Computed values

compound  symmetry  functional  result
orthorhombic lithium iron phosphate  #62  r2SCAN+U  electron mass (along b) 3.8 m_e; electron mass (along a) 5.7 m_e; electron mass (along c) 11 m_e
triclinic In2ZnTe3Se  #1  r2SCAN+rVV10  electron mass (at 7° from [1−10]) 0.14 m_e; electron mass (at 10° from [111]) 0.15 m_e; electron mass (at 4° from [11−1]) 0.22 m_e
monoclinic cesium carbonate  #14  r²SCAN  electron mass (at 5° from [10−1]) 0.53 m_e; electron mass (at 13° from [101]) 0.59 m_e; electron mass (along b) 0.61 m_e
AgInW2O8  C2/c  r²SCAN  electron mass (at 21° from the normal to the ab plane) 1.2 m_e; electron mass (at 6° from [10−1]) 2.3 m_e; electron mass (along b) 2.4 m_e
tetragonal RhK4SbCl12  #123  r2SCAN+rVV10  electron mass (in the ab plane) 0.84 m_e; electron mass (along c) 1.6 m_e
SrNiP2O7  P21/c  r2SCAN+U  electron mass (along a) 3.3 m_e
Fr2NaSb  P63/mmc  r2SCAN+rVV10  electron mass (in the ab plane) 0.13 m_e; electron mass (along c) 0.17 m_e
triclinic C10H9N3O2S2  #2  r2SCAN+rVV10  electron mass (at 10° from a) 1.7 m_e; electron mass (at 16° from the normal to the ab plane) 7.9 m_e
FrAgPuSe3  Cmcm  r2SCAN+rVV10  electron mass (along a) 3.7 m_e; electron mass (along c) 15 m_e
monoclinic C13H14Cl2CoN2  #11  r2SCAN+rVV10  electron mass (along a) 7.1 m_e; electron mass (along b) 7.2 m_e
monoclinic intermetallic Ca3DyBi3  #9  r2SCAN+rVV10  electron mass (at 16° from the normal to the bc plane) 1.1 m_e; electron mass (along b) 1.1 m_e; electron mass (at 16° from c) 1.9 m_e
triclinic Y2SiO7C  #2  r²SCAN  electron mass (at 39° from the normal to the bc plane) 2.7 m_e; electron mass (at 42° from b) 4.5 m_e; electron mass (at 24° from c) 6.4 m_e
monoclinic C26H39Cl2N2O4Sc  #5  r2SCAN+rVV10  electron mass (at 19° from [10−1]) 46 m_e
Bi2MgZrO6  R3  r²SCAN  electron mass (in the ab plane) 0.73 m_e; electron mass (along c) 0.58 m_e
monoclinic NH4ZrF5·H2O  #14  r2SCAN+rVV10  electron mass (along a) 12 m_e
orthorhombic Li4SnO4 (lithium tin oxide)  #63  r²SCAN  electron mass (along a) 0.53 m_e; electron mass (along b) 0.55 m_e; electron mass (along c) 0.58 m_e
orthorhombic Ti3Cr2La2Ba3O15  #65  r2SCAN+U  electron mass (along c) 0.72 m_e; electron mass (along a) 9.3 m_e
trigonal PdLiIO6  #163  r²SCAN  electron mass (in the ab plane) 3.3 m_e; electron mass (along c) 6.2 m_e
hexagonal Li2TaNbO4 (lithium tantalum niobium oxide)  #187  r²SCAN  electron mass (in the ab plane) 2.1 m_e
triclinic K2Cu2Cl7 (potassium copper chloride)  #2  r2SCAN+rVV10  electron mass (at 24° from [111]) 1.5 m_e; electron mass (at 7° from [1−11]) 4.2 m_e; electron mass (at 23° from [1−1−1]) 44 m_e
monoclinic VCaSi2O6  #15  r2SCAN+U  electron mass (at 19° from [10−1]) 0.43 m_e; electron mass (along b) 0.48 m_e; electron mass (at 16° from [101]) 0.51 m_e
monoclinic potassium neodymium tungstate  #12  r²SCAN  electron mass (at 2° from the normal to the bc plane) 2.4 m_e; electron mass (along b) 3.5 m_e; electron mass (at 2° from c) 4.5 m_e
rhombohedral KPrS2 (potassium praseodymium sulfide)  #166  r2SCAN+rVV10  electron mass (in the ab plane) 0.51 m_e; electron mass (along c) 0.72 m_e
monoclinic CsKTiSe3 (cesium potassium titanium selenide)  #12  r2SCAN+rVV10  electron mass (along b) 1.4 m_e; electron mass (at 4° from the normal to the ab plane) 25 m_e